First-principles data

Calculations on monoclinic Na2WTcO6 in P2_1/c, no. 14 (transition: Néel) with r2SCAN+U fit to orders yield a θ_CW (fit to energies of magnetic configurations) of -946 K.